Simulation summary

NiAl$_7$Ru$_8$O$_{32}$ (#2) / DFT-r2SCAN / mass density 5.53 g/cc / decomposition energy ΔE$_d$ (compound minus competing phases) 17 meV atom⁻¹ / cohesion energy 5.43 eV per atom
Zn$_2$MnSbO$_6$ (#1), absolute temperature 600 K / r²SCAN+U / phonon frequency at 50% of cumulative κ$_{lat}$ (grain size 100 nm) 72 1/cm / phonon frequency at 90% of cumulative κ$_{lat}$ (grain size 100 nm) 258 1/cm
Cs$_2$GaTiS$_4$ (#70) / r²SCAN+rVV10 shifted to the HSE06 gap / calculated optical absorption onset relative to E$_g$ 0.02 eV / direct optical absorption onset E$_{onset}$ at 10 μm⁻¹ 2.26 eV / direct-transition absorption coefficient α(589 nm) 0.00 per μm / theoretical maximum power conversion efficiency of a 0.5 μm thick solar cell from direct absorption 13.0 %
beta-Si3N4 (P63/m), C on Si's site next to Ti on Si's site / DFT-HSE06 / E(-3/-2) - E$_{VBM}$ 4.92 eV / E$_{CBM}$ - E(-3/-2) 0.86 eV